r2SCAN run on lanthanum iron oxide La3Fe5O12 (R3) finished: magnetic moment per formula unit = 5.0 μB
HSE06 run on Eu2AlSiO6 (P4/mmm) finished: magnetic moment per formula unit = 13.0 μB
r²SCAN+U run on cadmium chromium titanium oxide CdCr2TiO6 (R3) finished: magnetic moment per formula unit = 0.00 μB
r2SCAN run on potassium gadolinium silver sulfide KGd2AgS4 (Cmcm) finished: magnetic moment per formula unit = 0.00 μB
rev-vdW-DF2 run on palladium tungsten telluride Pd2WTe6 (P-31m) (remark: the magnetic order is undecided) finished: magnetic moment per formula unit = 0.92 μB
r2SCAN run on Co4InGe (P-6m2) (remark: another spin order may be lower) finished: magnetic moment per formula unit = 6.01 μB
r²SCAN+U run on Ni2O(SO4) (C2/m) finished: magnetic moment per formula unit = 0.00 μB
PBEsol run on scandium hafnium indium nitride ScHfInN (P63mc) finished: magnetic moment per formula unit = 0.00 μB